With r2SCAN, we obtain for Ba2AmIrO6 (Fm-3m) an E_hull of 0.0 meV/atom, an atomisation energy per atom of 5.53 eV atom⁻¹, a density of states at the Fermi level of 0.24 per eV per atom, an unrenormalised electronic heat capacity coefficient of 5.6 mJ/(mol K²), a ρ_calc of 8.99 g/cm^3 and a heat of formation with spin-orbit effects included of -2.533 eV atom⁻¹.